Simulation summary

- MgTiPt14 [P4/mmm]: DFT-r2SCAN permittivity at 633 nm (ε1) -18, permittivity at 633 nm (ε2) 36